## ZnCuLa2O6 (space group R-3)
r²SCAN results
bulk elastic modulus: 165 GPa

## Cu-MOF-74 (C8H2Cu2O6)
r2SCAN+rVV10 results
bulk elastic modulus: 21 GPa

## Zn2PI (space group I-42d)
r2SCAN+rVV10 results
bulk elastic modulus: 47 GPa

## FeHf6Se2 (space group P-62m)
r²SCAN results
bulk elastic modulus: 136 GPa